First-principles data

Q: What does HSE06 give for GaAlIr2 (space group Fm-3m)?
A: The unit cell volume is 217.3 Å³ and the number of formula units Z is 4.

Task: estimate the PET-MAD-S 1.6 (machine-learned potential) result for ZnCd2CaSe4 (space group R3m).
Answer: unit cell volume (hexagonal axes) 690.5 Å³ and number of atoms in the cell 24